DFT results

WRhPt4 in Pmmm / r²SCAN / Im ε_inter at ħω = 0.5 eV 91 / Im ε_inter at ħω = 0.75 eV 72 / Im ε_inter at ħω = 1 eV 66 / Im ε_inter at ħω = 1.25 eV 56 / Im ε_inter at ħω = 1.5 eV 48 / Im ε_inter at ħω = 2 eV 41
YSc5Ag4 in P4/mmm / r²SCAN / Im ε_inter at ħω = 0.5 eV 82 / Im ε_inter at ħω = 0.75 eV 45 / Im ε_inter at ħω = 1 eV 17 / Im ε_inter at ħω = 1.25 eV 16 / Im ε_inter at ħω = 1.5 eV 13 / Im ε_inter at ħω = 2 eV 10
Nb₂PdCu in P4/mmm / r²SCAN / Im ε_inter at ħω = 0.5 eV 89 / Im ε_inter at ħω = 0.75 eV 46 / Im ε_inter at ħω = 1 eV 33 / Im ε_inter at ħω = 1.25 eV 34 / Im ε_inter at ħω = 1.5 eV 33 / Im ε_inter at ħω = 2 eV 17
MgRhCu₂ in P4/mmm / r²SCAN / Im ε_inter at ħω = 0.5 eV 27 / Im ε_inter at ħω = 0.75 eV 18 / Im ε_inter at ħω = 1 eV 20 / Im ε_inter at ħω = 1.25 eV 20 / Im ε_inter at ħω = 1.5 eV 20 / Im ε_inter at ħω = 2 eV 20
CaZr₅N₆ in C2/m / r²SCAN / Im ε_inter at ħω = 0.5 eV 58 / Im ε_inter at ħω = 0.75 eV 51 / Im ε_inter at ħω = 1 eV 15 / Im ε_inter at ħω = 1.25 eV 6.6 / Im ε_inter at ħω = 1.5 eV 3.4 / Im ε_inter at ħω = 2 eV 1.3
YZnSn in P6₃/mmc / r²SCAN / Im ε_inter at ħω = 0.5 eV 3.0 / Im ε_inter at ħω = 0.75 eV 9.5 / Im ε_inter at ħω = 1 eV 18 / Im ε_inter at ħω = 1.25 eV 24 / Im ε_inter at ħω = 1.5 eV 27 / Im ε_inter at ħω = 2 eV 26
MgV₄AlC₂ in P6̄m2 / r²SCAN / Im ε_inter at ħω = 0.5 eV 62 / Im ε_inter at ħω = 0.75 eV 47 / Im ε_inter at ħω = 1 eV 35 / Im ε_inter at ħω = 1.25 eV 23 / Im ε_inter at ħω = 1.5 eV 16 / Im ε_inter at ħω = 2 eV 18
BaYPt2 in P4/mmm / r²SCAN / Im ε_inter at ħω = 3 eV 12 / Im ε_inter at ħω = 5 eV 7.9
Ta₁₀Ge₇ in P3̄1m / r²SCAN / Im ε_inter at ħω = 3 eV 16 / Im ε_inter at ħω = 5 eV 12
Ti2VCu in P4/mmm / r²SCAN / Im ε_inter at ħω = 3 eV 17 / Im ε_inter at ħω = 5 eV 8.5
VMoS₄ in P6̄m2 / r²SCAN+rVV10 / Im ε_inter at ħω = 3 eV 17 / Im ε_inter at ħω = 5 eV 12
MgZr2Zn in P4mm / r²SCAN / Im ε_inter at ħω = 3 eV 17 / Im ε_inter at ħω = 5 eV 6.3
RuRh₉Pt₂ in P4/mmm / r²SCAN / Im ε_inter at ħω = 3 eV 16 / Im ε_inter at ħω = 5 eV 3.9
YB₆ in Pm3̄m / r²SCAN / Im ε_inter at ħω = 3 eV 6.1 / Im ε_inter at ħω = 5 eV 7.7
Pd4Pt4Ga in I4/mmm / r²SCAN / Im ε_inter at ħω = 3 eV 11 / Im ε_inter at ħω = 5 eV 4.9
RhInGa₂ in Cmcm / r²SCAN / Im ε_inter at ħω = 0.5 eV 25 / Im ε_inter at ħω = 0.75 eV 37 / Im ε_inter at ħω = 1 eV 39 / Im ε_inter at ħω = 1.25 eV 28 / Im ε_inter at ħω = 1.5 eV 26 / Im ε_inter at ħω = 2 eV 21
HoMo3B7 in Pnma / r²SCAN / Im ε_inter at ħω = 3 eV 18 / Im ε_inter at ħω = 5 eV 11
Pd₂Pt₇GaSb₂ in Cmmm / r²SCAN / Im ε_inter at ħω = 3 eV 17 / Im ε_inter at ħω = 5 eV 7.5
La₂Ag₂In in Cmmm / r²SCAN / Im ε_inter at ħω = 3 eV 7.5 / Im ε_inter at ħω = 5 eV 6.8
NiI₂F₂ in Cmmm / r²SCAN+U+rVV10 / Im ε_inter at ħω = 3 eV 3.3 / Im ε_inter at ħω = 5 eV 0.90
TiVAl₂ in P4/mmm / r²SCAN / Im ε_inter at ħω = 0.5 eV 38 / Im ε_inter at ħω = 0.75 eV 27 / Im ε_inter at ħω = 1 eV 34 / Im ε_inter at ħω = 1.25 eV 35 / Im ε_inter at ħω = 1.5 eV 26 / Im ε_inter at ħω = 2 eV 21
Pt₂ZrSi in Cmcm / r²SCAN / Im ε_inter at ħω = 3 eV 18 / Im ε_inter at ħω = 5 eV 9.0
Sr₃Pt₂Ga₃ in Cmcm / r²SCAN / Im ε_inter at ħω = 0.5 eV 89 / Im ε_inter at ħω = 0.75 eV 55 / Im ε_inter at ħω = 1 eV 28 / Im ε_inter at ħω = 1.25 eV 19 / Im ε_inter at ħω = 1.5 eV 13 / Im ε_inter at ħω = 2 eV 11
Cu2Sn in P4/nmm / r²SCAN / Im ε_inter at ħω = 3 eV 11 / Im ε_inter at ħω = 5 eV 6.7